Simulation summary

Compound; Space group; Case; experiment; Functional; Remark; Result
rhombohedral perovskite lanthanum chromite; -; (10-14) surface, O-terminated, with LaCrO beneath; -; r²SCAN+U; -; outer atoms move out from slab middle (O) -0.25 Å
triclinic Gd4Zr3O12; No. 1; -; -; r²SCAN; -; "electrons per atom (filled shells, O 2p) 4.9; band centre from the valence band top (filled shells, O 2p) -1.88 eV"
monoclinic FePt2Cu2; No. 12; -; -; r²SCAN; -; "states at the Fermi level per eV per atom of its element (Fe 3d) 0.49; states at the Fermi level per eV per atom of its element (Pt 5d) 0.34; states at the Fermi level per eV per atom of its element (Cu 3d) 0.13"
rhombohedral FeGa; No. 166; calculated at 300 K; -; r²SCAN; "metallic, and in good metals electrons carry most of the heat; the lattice part leaves out scattering by electrons, so may be too high"; "lattice thermal conductivity 2.5 W/(m K); isotopically pure lattice thermal conductivity 2.5 W/(m K); lattice thermal conductivity in 100 nm grains 2.0 W/(m K); lattice thermal diffusivity 0.86 mm²/s; isochoric heat capacity 2.92 MJ/(m³ K); heat capacity weighted anharmonic linewidth percent of frequency 2.0"
wurtzite-stannite Ag2HgSnS4; -; -; Ag2HgSnS4 (orthorhombic): density = 5.774 g/cm³ (calculated from lattice parameters, X-ray); r²SCAN+rVV10; -; "energy above hull 17 meV/atom; cohesive energy 3.15 eV/atom; density 5.67 g/cm³; formation energy with spin-orbit coupling -0.293 eV/atom"
BaNi2Ge2; C2/m; -; -; r²SCAN; -; "permittivity at 633 nm (ε1) -3.2; permittivity at 633 nm (ε2) 14"
ScHf2Ru4Al; R-3m; -; -; r²SCAN; -; "wavelength (dip in reflectance) 640 nm; reflectance (dip in reflectance) 40 %"
orthorhombic Sr2NiCu3; No. 69; -; -; r²SCAN; -; "wavelength (dip in reflectance) 600 nm; reflectance (dip in reflectance) 48 %"
WCo; Pmma; +0.75% biaxial strain in the (001) plane; -; PBEsol; without LO-TO splitting; highest zone-center phonon frequency 268 cm⁻¹
hexagonal antiperovskite Ba3SbN; -; -; -; r²SCAN+rVV10; -; "electrons per atom (filled shells, N 2p) 4.7; band centre from the valence band top (filled shells, N 2p) -1.23 eV"
cubic cesium sulfide; No. 225; (111) surface; -; r²SCAN; -; surface ionization energy 2.72 eV
trigonal Rb2LiRhBr6; No. 164; -; -; HSE06; -; calculated band gap 2.83 eV
Cs6Au3BrCl2; C2/m; -; -; r²SCAN+rVV10; -; "nearest neighbours (Cs–Cl) 3.46 Å; nearest neighbours (Cs–Au) 3.53 Å; nearest neighbours (Cs–Br) 3.55 Å"
monoclinic Sc6PtGe2Se3; No. 12; -; -; r²SCAN; -; net spin moment (with spin-orbit coupling) 0.00 μB per formula unit
monoclinic Mg2Cd3ZnS6; No. 10; -3% [001] uniaxial strain; -; PET-OMat-S (machine-learned potential); -; volume 19.6 Å³ per atom
rhombohedral AgV2(PO4)3; No. 167; -; -; r²SCAN+U; -; "nearest neighbours (P–O) 1.53 Å; nearest neighbours (V–O) 1.89 Å; nearest neighbours (Ag–O) 2.48 Å"